Calculations on SnGe₃Si₂N₈ [Pm, no. 6] with PET-OMat-S (machine-learned potential) yield a volume of the conventional unit cell of 175.7 Å³ and a number of formula units Z of 1.
Calculations on NiRuMo₂ [Cmmm, no. 65] with BLYP yield a volume of the conventional unit cell of 117.7 Å³, a number of formula units Z of 2 and a volume per atom of 14.72 Å³.
With r2SCAN+rVV10, we obtain for CuMg2GaTe4 [I-42m] a volume of the conventional unit cell of 481.1 Å³ and a number of formula units Z of 2.
Calculations on Zn₂Mg₃ [P3̄m1, no. 164] with mBEEF yield a volume of the conventional unit cell of 99.34 Å³ and a number of formula units Z of 1.
Calculations on PdIrCr₆ [P6̄m2, no. 187] with SevenNet-l3i5 (machine-learned potential) yield a volume of the conventional unit cell (8 atoms) of 101.1 Å³.
With r²SCAN, we obtain for PtRhCo₈ [P4/m, no. 83] a volume of the conventional unit cell of 117.8 Å³, a number of formula units Z of 1 and a volume per atom of 11.78 Å³.
With r2SCAN+U, we obtain for cobalt trifluoride (CoF₃) [Pbam, no. 55] a volume of the conventional unit cell of 106.4 Å³ and a number of formula units Z of 2.
With PBEsol, we obtain for AlGa₃Zn₂O₈ [R3̄m, no. 166] a volume of the conventional unit cell (hexagonal axes) of 425.6 Å³, a number of formula units Z of 3 and a volume per atom of 10.13 Å³.
With MACE-MPA-0 (machine-learned potential), we obtain for NiPd₂Ge₄ [R3̄m, no. 166] a volume of the conventional unit cell (hexagonal axes, Z = 3) of 351.0 Å³ and a volume per atom of 16.71 Å³.
With PBEsol, we obtain for Co2HfSi2 [I4/mmm] a volume of the conventional unit cell (10 atoms) of 129.5 Å³ and a volume per atom of 12.95 Å³.
With PBEsol, we obtain for iron monosilicide (FeSi) [P2₁/c, no. 14] a volume of the conventional unit cell of 85.90 Å³, a number of formula units Z of 4 and a volume per atom of 10.74 Å³.
Calculations on Al₂GaSb₃ [P3m1, no. 156] with r²SCAN yield a volume of the conventional unit cell of 176.0 Å³ and a number of formula units Z of 1.